Task: estimate the PBE result for PbSiGe2 in Cm, No. 8.
Answer: conventional cell volume (16 atoms) 432.4 Å³ and volume per atom 27.02 Å³

Task: estimate the r2SCAN+rVV10 result for Rb2Li2CeS4 in C2/m, No. 12.
Answer: conventional cell volume 439.9 Å³ and number of atoms in the cell 18

Task: estimate the PBEsol result for CaPb3Se4 in Pm-3m, No. 221.
Answer: unit cell volume 222.3 Å³ and number of atoms in the cell 8

Q: What does SevenNet-0 (machine-learned potential) give for NbTaCSi in R3m, No. 160?
A: The unit cell volume (hexagonal axes) is 170.9 Å³ and the number of atoms in the cell is 12.

Q: What does WC give for 3C-carborundum in F-43m, No. 216?
A: The unit cell volume (Z = 4) is 84.17 Å³.

Q: What does r2SCAN give for Hg3Zn3S4Se2 in P3m1?
A: The unit cell volume (12 atoms) is 285.4 Å³.

Q: What does LDA give for NbNBr in P3m1?
A: The volume of the unit cell (12 atoms) is 199.2 Å³ and the volume per atom is 16.60 Å³.

Q: What does r2SCAN+rVV10 give for Cs3Ga2AsSe3 in Pnma?
A: The cell volume is 1231 Å³ and the number of atoms in the cell is 36.